Task: estimate the r2SCAN result for Sr₂LaNbO₆ in #12.
Answer: shear modulus μ 46.8 GPa, elastic modulus (E) 126 GPa, Poisson's ratio ν 0.34, mass density 5.50 g/cm^3, bulk modulus (K) 131 GPa and A^U 2.1